DFT results

With MACE-MPA-0 (machine-learned potential), we obtain for Au$_4$Ag$_2$Cd$_3$ [C2/m, monoclinic] ((010) in-plane biaxial strain of -1.6%) a mean atomic volume of 19.3 Å³ per atom.
Calculations on a selenium monovacancy ($\mathrm{V_{Se}}$) in Mg$_4$ZnSe$_5$ [R3m, rhombohedral] (3a site at (0, 0, 0.75)) with hybrid DFT (HSE06) yield a (2+/0) thermodynamic transition level above the valence band edge of 1.69 eV and a (2+/0) thermodynamic transition level below the conduction band edge of 1.36 eV.
With DFT (r2SCAN), we obtain for Mg2HfZr9 [P4/mmm] a magnitude of e²qQ/h at the Hf site of 590 MHz and a maximum hafnium nuclear quadrupole resonance (NQR) frequency of 126 MHz.
With DFT-PBEsol, we obtain for K$_2$BaSrI$_6$ [R3, rhombohedral] ((0001) in-plane biaxial strain of -1.5%) (remark: without LO-TO splitting) a highest Γ-point phonon frequency of 123 cm-1.